Simulation summary

Nb2O8TiV [Cmmm] by r2SCAN => volume 11 Å³ per atom
Al3CoCu2 [P4/mmm] by r2SCAN => volume 12 Å³ per atom